First-principles data

tetragonal ScCoNiP2 (space group I-4m2, No. 119) was studied in r²SCAN, where its real part of the dielectric function at 633 nm equals -0.55 and its imaginary part of the dielectric function at 633 nm equals 21.